Calculated properties

crystal	space group	case	method	remark	result
PbFCl-type BaClF	-	(100) facet, outermost layer half a layer of BaClF, subsurface BaClF	r2SCAN meta-GGA	-	Δz of surface Ba (positive away from the slab center) -0.26 angstrom; Δz of surface Cl (positive away from the slab center) -0.01 angstrom; Δz of surface F (positive away from the slab center) -0.07 angstrom
LaPO4	Cmcm	at 600 K	r2SCAN meta-GGA	-	κL,a 3.4 W/(m K); κ_lat (b axis) 3.9 W/(m K); κph ∥ c 3.6 W/(m K)
Al₄CaPd₈	I4/mmm	-	r2SCAN meta-GGA	-	imaginary part of the interband dielectric function at 0.5 eV 93; imaginary part of the interband dielectric function at 0.75 eV 54; imaginary part of the interband dielectric function at 1 eV 38; imaginary part of the interband dielectric function at 1.25 eV 29; imaginary part of the interband dielectric function at 1.5 eV 22; imaginary part of the interband dielectric function at 2 eV 13
ZrO₂ covered by crystalline W₃VC₄	-	-	r2SCAN with HSE06 band edges	a learned potential made the glass; doubtful	hole injection barrier 3.848 eV
HfMoO₆Zr	Cm	-	DFT (PBEsol)	-	formation enthalpy -3.0 eV per atom
Ca2Ni3	P-3m1	on the lattice of Sr2Ni3	HSE06 hybrid DFT	-	electronic DOS in a window of about ±0.2 eV centered on the Fermi energy 0.666 states/eV per atom
Ga₂Ge₂In	I4/mmm	-	r2SCAN meta-GGA	-	In 5s contribution to N(EF) in states per eV per In atom 0.091; In 5p contribution to N(EF) in states per eV per In atom 0.30; Ga 4s contribution to N(EF) in states per eV per Ga atom 0.10; Ga 4p contribution to N(EF) in states per eV per Ga atom 0.21; Ge 4s contribution to N(EF) in states per eV per Ge atom 0.060; Ge 4p contribution to N(EF) in states per eV per Ge atom 0.20
Co₃Na₄O₈Pa	C2/m	-	r2SCAN+U	-	formation enthalpy -2.0 eV per atom
Ti-Al-Ta metallic glass (30 at.% Al and 13 at.% Ta, balance Ti)	-	-	r2SCAN meta-GGA	a learned potential made the glass	gravimetric density 5.772 g/cc; CN_avg 12.3; bond length averaged over all bonds 2.886 angstrom; formation energy per atom -0.108 eV per atom
Br₆GdLiRb₂	Fm-3m	-	r2SCAN+rVV10	-	frequency of the uppermost Br NQR line 28.8 MHz
ordered Mg₀.₂Cd₀.₈Se	I-4	-	r2SCAN+rVV10	-	elastic tensor component C11 69.2 GPa; elastic tensor component C12 42.7 GPa; elastic tensor component C13 47.7 GPa; elastic tensor component C33 64.1 GPa; elastic tensor component C44 22.3 GPa; elastic tensor component C66 17.2 GPa
Ni5AlSi2	Pbam	-	r2SCAN meta-GGA	-	Re εr at 633 nm wavelength -5.1; imaginary part of the dielectric function at 633 nm 18